DFT results

Within PBEsol+DMFT, alpha-AuTi is found to have an electronic specific heat coefficient C_el/T of 2.928 mJ/(mol K²).
CuClI [P1] (P1 atomic arrangement with 62% mixed pairs) was studied in PBEsol+DMFT, where its electronic specific heat coefficient C_el/T equals 1.758 mJ/(mol K²).
MnSi2 [P6422] (on the lattice of VSi2) was studied in PBEsol+DMFT, where its electronic specific heat coefficient C_el/T equals 15.915 mJ/(mol K²).
Within PBEsol+DMFT, CoLaSi [I41md] is found to have an electronic specific heat coefficient C_el/T of 6.591 mJ/(mol K²).
PdIr2Zr [P4/mmm] was studied in PBEsol+DMFT, where its electronic specific heat coefficient C_el/T equals 6.736 mJ/(mol K²).
Within PBEsol+DMFT, ordered TiIn0.5Ga0.5 [P4/mmm] is found to have an electronic specific heat coefficient C_el/T of 5.116 mJ/(mol K²).
Sn2Ni3Cu3 [Pm] (-2.4% equibiaxial strain in (010)) was studied in PBEsol+DMFT, where its electronic specific heat coefficient C_el/T equals 9.528 mJ/(mol K²).
Within PBEsol+DMFT, VSe3 [Cmcm] (1 GPa) is found to have an electronic specific heat coefficient C_el/T of 4.440 mJ/(mol K²).
Within PBEsol+DMFT, W2VCN2 [C2] (5 GPa) is found to have an electronic specific heat coefficient C_el/T of 5.922 mJ/(mol K²).
Within PBEsol+DMFT, NbS [P-6m2] (+0.75% biaxial strain in the (0001) plane) is found to have an electronic specific heat coefficient C_el/T of 3.782 mJ/(mol K²).
TiZrSi [P4/nmm] was studied in PBEsol+DMFT, where its electronic specific heat coefficient C_el/T equals 7.860 mJ/(mol K²).
CuNi8 [I4/mmm] was studied in PBEsol+DMFT, where its electronic specific heat coefficient C_el/T equals 180.18 mJ/(mol K²).
Within PBEsol+DMFT, Ti2SeO [P-62m] is found to have an electronic specific heat coefficient C_el/T of 1.020 mJ/(mol K²).
Within PBEsol+DMFT, V2Ti [I4/mmm] is found to have an electronic specific heat coefficient C_el/T of 13.449 mJ/(mol K²).
Within PBEsol+DMFT, VNbZr2N4 [P1] is found to have an electronic specific heat coefficient C_el/T of 8.968 mJ/(mol K²).
CoIn2 [I4/mcm] was studied in PBEsol+DMFT, where its electronic specific heat coefficient C_el/T equals 6.147 mJ/(mol K²).
Cr6O [P-31m] was studied in PBEsol+DMFT, where its electronic specific heat coefficient C_el/T equals 23.835 mJ/(mol K²).
Within PBEsol+DMFT, LaNi4Ag [F-43m] is found to have an electronic specific heat coefficient C_el/T of 41.850 mJ/(mol K²).
Within PBEsol+DMFT, D019 GaFe3 is found to have an electronic specific heat coefficient C_el/T of 82.92 mJ/(mol K²).
Within PBEsol+DMFT, Pt3V2S6Se4 [P3m1] is found to have an electronic specific heat coefficient C_el/T of 65.30 mJ/(mol K²).
Within PBEsol+DMFT, Ta3MoSiP3 [Amm2] is found to have an electronic specific heat coefficient C_el/T of 4.760 mJ/(mol K²).
Within PBEsol+DMFT, SnCuNi [I4mm] (8 GPa) is found to have an electronic specific heat coefficient C_el/T of 2.916 mJ/(mol K²).
Within PBEsol+DMFT, FeGaAl [Pmmm] is found to have an electronic specific heat coefficient C_el/T of 6.546 mJ/(mol K²).
Within PBEsol+DMFT, Sr2Cu2O5 [Pbam] (-2.4% uniaxial strain along [100]) is found to have an electronic specific heat coefficient C_el/T of 3.807 mJ/(mol K²).